DFT results

Within HSE06, Si on La's site next to Si on La's site in hexagonal La2O3 (space group P-3m1) (remark: the host may rearrange around Si_La–Si_La(-2)) is found to have an E_bind ((Si_La-Si_La)^{2-} from Si_La^{-} + Si_La^{-}, positive means attraction) of 0.88 eV.
The V_Ge–F_O center in tetragonal GeO2 was studied in HSE06 (remark: F_O–v_Ge(+1) can rearrange into a lower defect; the host may rearrange around F_O–v_Ge(+1); F_O–v_Ge can rearrange into a lower defect; v_Ge(0) can rearrange into a lower defect; the host may rearrange around v_Ge(0); v_Ge can rearrange into a lower defect), where its E_bind ((F_O-V_Ge)^{+} from F_O^{+} + V_Ge^{0}, positive means attraction) equals 1.33 eV.
Within HSE06, N on O's site next to Ta on Hf's site in monoclinic HfO2 (space group P21/c) is found to have an E_bind (EF = Ev + Eg/2, positive means attraction) of 0.60 eV, an E_bind (n-type limit, EF = Ec, positive means attraction) of -0.21 eV and an E_bind (neutral defects, positive means attraction) of 3.58 eV.
A vacancy of Zn next to a vacancy of Zn in wurtzite ZnO (space group P63mc) was studied in r²SCAN, where its E_bind ((V_Zn-V_Zn)^{3-} from V_Zn^{2-} + V_Zn^{-}, positive means attraction) equals -0.51 eV.